| Formula | Symmetry | Functional | Unit-cell volume [Å³] | Number of formula units Z |
|---|---|---|---|---|
| Zn4S3Se | Pmm2 | DFT-HSE06 | 165.8 | 1 |